Calculated properties

With r²SCAN, we obtain for SnGe₄SeTe₄ (space group #160) a volume of the unit cell (hexagonal axes) of 842.5 Å³ and a number of formula units Z of 3.
With HSE, we obtain for Sn2Pb3Si3 (space group R3m) a cell volume V (hexagonal axes, Z = 3) of 700.0 Å³.
Calculations on BaMgAg₂Si (space group #119) with HSE yield a conventional cell volume (Z = 2) of 240.8 Å³ and a volume per atom of 24.08 Å³.
With GGA-PBEsol, we obtain for CaMg₄Pd (space group #63) a unit cell volume (24 atoms) of 536.6 Å³.